Simulation summary

[r²SCAN] Ni3CoSi4 (R3): unit cell volume (hexagonal axes, 24 atoms) = 261.6 Å³, volume per atom = 10.90 Å³